According to DFT-r2SCAN, tetragonal CuNi2Rh (space group I4/mmm, no. 139) has a shear modulus of 86.8 GPa, an elastic modulus of 229 GPa, a Poisson's ratio of 0.32, a theoretical density of 10.1 g/cm^3, a bulk modulus (K) of 211 GPa and a universal anisotropy factor A_U of 1.0.
According to DFT-r2SCAN, Fe3Al8 (space group C2/c) has a shear modulus of 93.4 GPa, an elastic modulus of 220 GPa, a Poisson's ratio of 0.18, a theoretical density of 4.27 g/cm^3, a bulk modulus (K) of 113 GPa and a universal anisotropy factor A_U of 0.09.
According to r2SCAN+rVV10, hexagonal Bi3CuZr5 (space group P6_3/mcm, no. 193) has a shear modulus of 66 GPa and an elastic modulus of 167 GPa.
According to r2SCAN+rVV10, chalcopyrite InGaP2 (space group I-42d) has a shear modulus of 44 GPa and an elastic modulus of 112 GPa.
At the DFT-r2SCAN level, monoclinic GaMgZn (space group C2/m, no. 12) shows a shear modulus of 22 GPa and an elastic modulus of 60 GPa.
According to r2SCAN+rVV10, monoclinic PS2 (space group P2_1, no. 4) has a shear modulus of 9.1 GPa, an elastic modulus of 22.7 GPa, a Poisson's ratio of 0.24, a theoretical density of 2.37 g/cm^3, a bulk modulus (K) of 14.7 GPa and a universal anisotropy factor A_U of 2.2.
At the DFT-r2SCAN level, orthorhombic FePt6Zn5 (space group Immm, no. 71) shows a shear modulus of 72.8 GPa, an elastic modulus of 195 GPa, a Poisson's ratio of 0.34, a theoretical density of 15.2 g/cm^3, a bulk modulus (K) of 200 GPa and a universal anisotropy factor A_U of 0.69.
According to DFT-r2SCAN, tetragonal AsBaFZn (space group P4/nmm, no. 129) has a shear modulus of 31 GPa and an elastic modulus of 79 GPa.